DFT results

## filled skutterudite ThRu<sub>4</sub>P<sub>12</sub>, neutral P antisite on the Ru site, relative to the pure elements, supercell of 34 atoms
TPSS results
remark: doubtful: it includes the strain energy of another functional's geometry
defect formation energy: 4.49 eV

## Al2 Ga5 In1 N8 (space group P-4m2, tetragonal), neutral native Al interstitial, relative to the pure elements, supercell of 32 atoms
DFT-r2SCAN results
defect formation energy: 6.08 eV

## manganese ditelluride (MnTe<sub>2</sub>) (space group Cmcm, orthorhombic), neutral Te vacancy defect, Te-rich case, periodic cell with 24 atoms
PET-OMat-S (machine-learned potential) results
remark: doubtful: it includes the strain energy of another functional's geometry
defect formation energy: 0.39 eV

## Ba6RhSb2 (space group P31m), neutral H interstitial, 27-atom cell, from the pure elements
DFT-HSE06 results
remark: doubtful: it includes the strain energy of another functional's geometry
defect formation energy: -0.79 eV

## cobaltic chloride (CoCl<sub>3</sub>), neutral Cl vacancy defect in a sheet, Cl-rich case, periodic cell with 32 atoms
SevenNet-0+D3(BJ) (machine-learned potential) results
defect formation energy: 0.82 eV

## Pt5 S4 Se6 (space group P-3m1, trigonal), neutral Se vacancy defect (site 3 of 3), relative to the pure elements, supercell of 60 atoms
r2SCAN+D3(BJ) results
defect formation energy: 2.03 eV

## SnGe2Si13 (space group Cm), neutral Si vacancy (site 3 of 9), 32-atom cell, from the pure elements
DFT-HSE06 results
remark: doubtful: it includes the strain energy of another functional's geometry
defect formation energy: 3.91 eV

## Ag1 Al9 Cu1 Pt1 (space group P4mm, tetragonal), neutral C interstitial, relative to the pure elements, supercell of 48 atoms
DFT-PBEsol results
remark: doubtful
defect formation energy: 1.32 eV

## Mg1 O8 Sc4 Zn1 (space group R3m, rhombohedral), neutral O vacancy defect (next to 3 Sc and 1 Zn), relative to the pure elements, supercell of 28 atoms
DFT-r2SCAN results
defect formation energy: 6.27 eV

## Al2 As2 Ba1 (space group P2<sub>1</sub>/c, monoclinic), neutral Ba vacancy defect, Ba-rich limit
r2SCAN+rVV10 results
defect formation energy: 4.64 eV

## Co1 Ru1 Si3 V1 (space group R3m, rhombohedral), neutral native vanadium interstitial, relative to the pure elements, supercell of 24 atoms
rev-vdW-DF2 results
remark: doubtful: it includes the strain energy of another functional's geometry
defect formation energy: -1.44 eV

## Ge1 Hg1 Sr2 (space group Fm-3m, cubic), neutral Ar interstitial, relative to the pure elements, supercell of 32 atoms
DFT-HSE06 results
remark: doubtful: it includes the strain energy of another functional's geometry
defect formation energy: 3.91 eV

## double perovskite Ba2NiMoO6 (space group Fm-3m), neutral O vacancy, O-rich
r2SCAN+U results
defect formation energy: 4.77 eV

## Ga3 In2 N5 (space group Cm, monoclinic), neutral In antisite on the Ga site (site 3 of 3), relative to the pure elements, supercell of 30 atoms
WC results
remark: doubtful: it includes the strain energy of another functional's geometry
defect formation energy: 1.17 eV

## YAl3O6 (space group C2/c), neutral Al vacancy, site 8f at 0.21 0.1 0.78, Al-rich
DFT-r2SCAN results
defect formation energy: 11.97 eV

## Ni4 Pt1 Sc5 (space group P4/mmm, tetragonal), neutral Sc vacancy defect (site 3 of 3), relative to the pure elements, supercell of 40 atoms
SCAN+rVV10 results
remark: doubtful: it includes the strain energy of another functional's geometry
defect formation energy: 3.38 eV

## Co1 Ge1 Ni1 Zn1 (space group F-43m, cubic), neutral Zn vacancy defect, relative to the pure elements, supercell of 32 atoms
DFT-r2SCAN results
defect formation energy: 0.68 eV

## Au1 Ba1 Ge1 In2 (space group I4mm, tetragonal), neutral In vacancy defect, relative to the pure elements, supercell of 25 atoms
DFT-HSE06 results
remark: doubtful: it includes the strain energy of another functional's geometry
defect formation energy: 0.90 eV

## Dy1 Rh2 Si2 (space group I4/mmm, tetragonal), neutral Dy vacancy defect, Dy-rich limit
DFT-r2SCAN results
defect formation energy: 4.38 eV

## Ag2CdSiSeS3 (space group Cm), neutral Se vacancy, Se-rich
DFT-r2SCAN results
defect formation energy: 2.28 eV

## As2 Se1 Te2 (space group R-3m, rhombohedral), neutral Te vacancy defect, Te-rich limit
r2SCAN+rVV10 results
defect formation energy: 1.30 eV

## HfPtS4 (space group P-3m1), neutral S vacancy (next to 3 Hf), 24-atom cell, from the pure elements
r2SCAN+D3(BJ) results
defect formation energy: 4.52 eV

## In3Ga4As7 (space group R3), neutral As-on-In antisite, 28-atom cell, from the pure elements
optB88-vdW results
remark: doubtful: it includes the strain energy of another functional's geometry
defect formation energy: 1.53 eV

## Pb1 S2 Sr1 (space group R-3m, rhombohedral), neutral S vacancy defect, S-rich limit
r2SCAN+rVV10 results
defect formation energy: 3.61 eV

## Bi1 In1 Ni2 (space group P-6m2, hexagonal), neutral Bi vacancy defect (site 1 of 2), relative to the pure elements, supercell of 36 atoms
DFT-HSE06 results
remark: doubtful: it includes the strain energy of another functional's geometry
defect formation energy: 2.38 eV

## Cd7 Pt3 (space group Imm2, orthorhombic), neutral Pt vacancy defect, Pt-rich limit
DFT-r2SCAN results
defect formation energy: 0.11 eV

## Cu6 In1 O8 (space group Fm-3m, cubic), neutral O vacancy defect, O-rich limit
DFT-r2SCAN results
defect formation energy: 2.42 eV

## Ba2Zn4GaSi3 (space group P-4m2), neutral Ba vacancy, Ba-rich
DFT-r2SCAN results
defect formation energy: 3.68 eV

## Ge4 La3 Rh4 (space group Immm, orthorhombic), neutral Ge vacancy defect, Wyckoff position 4i (0, 0, 0.45), Ge-rich limit
DFT-r2SCAN results
defect formation energy: 2.24 eV

## Al1 Cu1 Mg14 (space group P-6m2, hexagonal), neutral native Al interstitial, relative to the pure elements, supercell of 48 atoms
DFT (LDA) results
remark: doubtful: it includes the strain energy of another functional's geometry
defect formation energy: 0.28 eV

## SrMgNiF6 (space group P-31c), neutral Mg vacancy, Mg-rich
r2SCAN+U results
defect formation energy: 11.08 eV

## C1 N4 V1 W4 (space group P3m1, trigonal), neutral W antisite on the vanadium site, relative to the pure elements, supercell of 40 atoms
DFT-PBEsol results
defect formation energy: 2.11 eV